Simulation summary

* Cs<sub>2</sub>Sr<sub>2</sub>AsP in P4mm: r2SCAN+rVV10 valence-band separation E<sub>v1</sub> − E<sub>v2</sub> 0.01 eV
* non-crystalline SiSb<sub>3</sub>Se<sub>6</sub>: r2SCAN+rVV10 (remark: a learned potential made the glass) mass density 4.677 g/cm3, Young modulus 18.399 GPa, mean coordination number 2.573, mean bond length 2.545 Å, formation energy per atom (E<sub>form</sub>) -0.247 eV/atom
* Tc<sub>4</sub>FeAl<sub>5</sub>(111) surface in Pmmm: r2SCAN specific surface energy 2.0 J/m²
* La<sub>4</sub>Ti<sub>3</sub>O<sub>12</sub> in P-1: r2SCAN ΔE<sub>hull</sub> 101 meV/atom, cohesion energy 6.92 eV/atom, ρ 5.41 g/cm3